First-principles data

Compound; Space group; Case; Theory; Result
monoclinic Cr1 Li4 O12 Po3; P2; -; r2SCAN meta-GGA; magnetic moment per atom 0.0 μB per atom
ilmenite-type magnesium metagermanate; R-3; -; r2SCAN+rVV10; max. principal κ_L (300 K, BTE, r2SCAN) 19.39 W/(m·K)
trigonal Hf2 S3 Se3 Zr1; P31m; -; r2SCAN meta-GGA; calculated direct band gap 1.784 eV
monoclinic Fe1 P1 S1; P2_1/c; calculated at 300 K; r2SCAN meta-GGA; "lattice thermal conductivity 64 W/(m·K); phonon thermal conductivity of the isotopically pure crystal 68 W/(m·K); lattice thermal conductivity including grain-boundary scattering (100 nm grains) 34 W/(m·K); phonon thermal diffusivity D_ph 25 mm²/s; heat capacity at constant volume (C_v) 2.56 MJ/(m³ K); anharmonic linewidth/frequency (heat-capacity-weighted, %) 0.13"